Q: What does r²SCAN+rVV10 give for orthorhombic ordered Ba0.8Sr0.2S in Immm?
A: The rms vibrational amplitude of barium along a single axis at T = 0 K is 0.039 Å, the rms vibrational amplitude of strontium along a single axis at T = 0 K is 0.045 Å and the rms vibrational amplitude of sulfur along a single axis at T = 0 K is 0.056 Å.

Task: estimate the r²SCAN+rVV10 result for In4PbBi3 in I4/mcm.
Answer: Bader volume averaged over In sites 26.4 Å³, Bader volume averaged over Pb sites 27.4 Å³ and Bader volume averaged over Bi sites 33.2 Å³

Q: What does PET-OMAD-S (machine-learned potential) give for cubic LuAl in Pm-3m?
A: The atomic volume is 21.2 Å³/atom.

Q: What does r2SCAN give for the N(C)–Cl(C) center in 4H-silicon carbide?
A: The E_bind (> 0 is attractive) for Cl(C)^{2+} + N(C)^{+} ⇌ (Cl(C)-N(C))^{3+} is -0.73 eV, the E_bind (> 0 is attractive) for Cl(C)^{+} + N(C)^{+} ⇌ (Cl(C)-N(C))^{2+} is 0.00 eV, the E_bind (> 0 is attractive) for Cl(C)^{0} + N(C)^{+} ⇌ (Cl(C)-N(C))^{+} is 0.22 eV and the E_bind (> 0 is attractive) for Cl(C)^{-} + N(C)^{+} ⇌ (Cl(C)-N(C))^{0} is 0.51 eV.

Task: estimate the r2SCAN result for orthorhombic Sc6Ni2Au in Immm.
Answer: E_f -0.44 eV/atom

Q: What does r2SCAN give for the ZnO(000-1)–C49-TiSi2 interface?
A: The specific interface energy γi is -1.07 J/m².

Q: What does r2SCAN give for tetragonal Ca3Al2 in P42/mnm?
A: The hull distance is 18 meV per atom, the cohesive energy is 2.91 eV/atom and the crystal density is 2.00 g cm⁻³.
Measurements on Ca3Al2 (amorphous) find a density of 1.96 g/cm³.

Task: estimate the r2SCAN result for a (010)-oriented surface of monoclinic PbCd3S4 in Cm (6.3 Å thick).
Answer: surface electron affinity χ 3.39 eV

Task: estimate the PBEsol result for Li2TaBiO6 in R3 (+1.5% biaxial strain in the (0001) plane, other dimensions held).
Answer: lowest q = 0 optical phonon frequency ν_opt (minus sign if imaginary) 142.9 cm-1, average ε∞ 6.262, long-wavelength index of refraction (isotropic average) 2.502 and optical anisotropy Δn (ne − no) 0.113

Task: estimate the r²SCAN+rVV10 result for Ia-3 Lu2O3(110) on F-43m CdS(110).
Answer: interface separation energy 0.79 J/m², closest atomic contact across the interface 2.22 Å and interfacial dipole shift -1.59 eV

Task: estimate the r2SCAN result for a V(B)^{0} center in hexagonal Ba3YB9O18 in P63/m (Wyckoff position 6h (0.5, 0.12, 0.25), in the B-rich limit).
Answer: defect formation enthalpy ΔHf 9.09 eV

Q: What does r²SCAN+rVV10 give for monoclinic SnPtTe4 in C2/m?
A: The average of the 3 shortest interatomic distances from the Te site is 2.825 Å.

Q: What does r²SCAN+rVV10 give for Rb2N2Se in C2/c?
A: The ΔE(VB1–VB2) is 0.00 eV.

Q: What does r²SCAN + spin-orbit coupling give for CrMnFeSi in F-43m?
A: The magnetic polarization J (spin only) is 0.27 T.

Q: What does r²SCAN+U give for rhombohedral TiVO3 in R-3?
A: The single-crystal elastic constant C11 is 320 GPa, the single-crystal elastic constant C12 is 158 GPa, the single-crystal elastic constant C13 is 125 GPa, the single-crystal elastic constant C33 is 266 GPa, the single-crystal elastic constant C44 is 105 GPa and the single-crystal elastic constant C14 is -8.0 GPa.

Task: estimate the HSE06 result for LaNi2Si in Pmmn.
Answer: E_f -0.66 eV/atom